Formula; Symmetry; Case; Theory; Atomic volume [Å³/atom]
triclinic Bi2Na6K2O4Te3; P-1, no. 2; -; r2SCAN+rVV10; 25.4
monoclinic GaBaH5; P2_1, no. 4; -; GGA-PBEsol; 13.2
trigonal MoTi3HfTe10; P3m1, no. 156; -; rev-vdW-DF2; 26.6
triclinic C8H12Br4Se; P-1, no. 2; -; r2SCAN+rVV10; 12.2
orthorhombic HgCdTe2; Pmc2_1, no. 26; -; LDA; 33.4
monoclinic Zr4CaO9; C2/m, no. 12; -; r²SCAN; 12.4
tetragonal Zn2Cu4MgSc; P4/mmm, no. 123; -; r²SCAN; 14.0
triclinic S12CO2; P-1, no. 2; -; HSE06+D3; 23.4
rhombohedral Ti4HfC5; R-3m, no. 166; uniaxial strain ε = +3% along [11-20]; GFN1-xTB (tight binding); 10.4
tetragonal ZnPt2Ru; P4/mmm, no. 123; -; rMS-RPBEl; 14.3
monoclinic Zr2HfSeS5; Cm, no. 8; -; HSE06+D3; 23.5
tetragonal NiRb3O2; P4_2/mnm, no. 136; uniaxial strain ε = +0.75% along [110]; GGA-PBEsol; 23.6